Calculated properties

- CaNbO3 (R-3c): PBEsol+DMFT largest paramagnetic-state d-shell local moment at long times 0.219 μB, max. instantaneous d moment 1.496 μB, quasiparticle mass enhancement 1/Z 1.282